Simulation summary

BaS5Th2 in P2_1/c | r2SCAN+rVV10 | E_above_hull 0.0 meV/atom | E_coh 6.21 eV/atom | density ρ 6.34 g/cm3 | SOC-corrected formation energy -2.422 eV/atom
Zr13Be4B22 in P-6 | r2SCAN | bulk modulus 222 GPa
H_i at the C49-TiSi2(021)/Si(110) interface, 0.6×10¹⁴ per cm² | r2SCAN (remark: an idealized interface; this method failed its lab check) | n-SBH shift relative to the undoped interface -0.04 eV
Ba3Cd2Sb4 in C2/m | r2SCAN + spin-orbit coupling (remark: The undoped crystal's own electrons and holes change the coefficient by 10 μV/K or more up to 10²⁰ per cm³ at 300 K, up to 10²⁰ at 600 K and up to 10²¹ at 900 K, and the second set's often at heavier doping and lower temperature too. Those values, of which some even have their sign reversed, hang on the overlap, and on giving electrons and holes the same relaxation time. r2SCAN can close a real gap. HSE06 gives these bands no gap) | S_undoped(300 K) -8 μV K⁻¹ | S_undoped(600 K) -9 μV K⁻¹ | S_undoped(900 K) -14 μV K⁻¹
paracelsian-type Ga2O8Si2Sr | r2SCAN + spin-orbit coupling | spin-orbit-induced spin splitting in the valence band 0.00 meV | valence-band spin-splitting coefficient α 0.00 eV Å | conduction-band spin splitting 0.00 meV | SOC-induced spin-splitting parameter α (conduction band) 0.00 eV Å
CuSnU in P6_3/mmc | AM05 | DOS near EF (about ±0.2 eV) 1.417 states/eV per atom | degree of spin polarisation around EF 39.88 % | largest local magnetic moment (spin contribution) 2.274 μB
Fm-3m CaS(100)/R-3m Ba3V2O8(01-12) junction | r2SCAN+rVV10 | interface separation energy 0.656 J/m^2 | shortest distance across the interface 2.38 Å | dipole-induced potential shift at the interface 1.03 eV
CsH3P2O6 in P-1 | r2SCAN (remark: without LO-TO splitting) | highest-frequency Γ mode without LO–TO splitting 2876 1/cm
In2RhSn in Cmcm, 119Sn Mössbauer parameters | r2SCAN | chemical isomer shift of tin relative to SnO2 or CaSnO3 2.38 mm/s | nuclear quadrupole splitting of Sn -2.08 mm/s | Vzz at the Sn nucleus 23.6 ×10²¹ V/m² | electric field gradient asymmetry η at the tin nucleus 0.62
2H-S2Sn in P-3m1 | HSE06 | theoretical width of the largest electronic gap close to EF 2.344 eV | theoretical E_LUMO − E_HOMO 2.344 eV [experiment: band gap = 2.22 eV (single crystal, n-type, grown by chlorine vapor transport)]
amorphous Ge23Si6Sn14Te57 | r2SCAN with HSE06's shift (remark: a learned potential made the glass; this method failed a lab check: Tauc gap, between like materials) | theoretical optical band gap (Tauc) 0.285 eV
Lu2S3 in Pnma, +2% uniaxial strain along [001], other dimensions held | PBEsol | theoretical lowest direct bandgap 0.526 eV
double perovskite Br6Cs2NaY, electron carriers | HSE06 + spin-orbit coupling | S at carrier concentration 1e+18 cm⁻³ and T = 600 K -743 μV K⁻¹ | S at carrier concentration 1e+19 cm⁻³ and T = 600 K -544 μV K⁻¹ | S at carrier concentration 1e+20 cm⁻³ and T = 600 K -348 μV K⁻¹ | S at carrier concentration 1e+21 cm⁻³ and T = 600 K -160 μV K⁻¹
BiCZr6 in R-3, on the lattice of Zr6CSb | MS-B86bl | DOS near EF (about ±0.2 eV) 0.647 states/eV per atom
Hg3Se2Te in Imm2 | PBEsol | G_VRH 14.14 GPa | E_VRH 38.61 GPa | Poisson's ratio (Voigt–Reuss–Hill average) 0.366 | longitudinal sound velocity vl (polycrystalline) 2.886 km s⁻¹ | transverse acoustic velocity vT in polycrystalline form 1.328 km s⁻¹ | θD from the mean sound velocity 142.4 K
C16H17ClO6 in C2 | r2SCAN+rVV10 shifted to the HSE06 gap | long-wavelength refractive index 1.69 | ε∞ 2.86 | real refractive index (589 nm) 1.72 | long-wavelength birefringence 0.143 | birefringence Δn at 589 nm 0.159 | Abbe number 30